DFT results

When the (110) surface plane of zinc-blende BN (6.4 Å slab) is calculated with DFT-PBEsol, the surface electron affinity is 4.43 eV. When BN (cubic, F-43m) is measured, the surface electron affinity is -0.3 eV.
We ran LAK on the (110) surface plane of β-HgS (22.9 Å slab) and found that its surface electron affinity is 5.34 eV.
When the (110) surface plane of zinc-blende AlSb (13.1 Å slab) is calculated with DFT-PBEsol, the surface electron affinity is 4.25 eV. In experiments on it, the surface electron affinity is 3.6 eV (single crystal, (110) face, 300 K).
When a sheet of ordered In0.5Ga0.5Te (bilayer, 180° twist, Te on top of In) is calculated with HSE06@PBE (remark: doubtful), the electron affinity is 4.02 eV.